Computed values

[vdW-DF2] TlAsSe2 in P21/c: enthalpy of formation = -0.28 eV atom⁻¹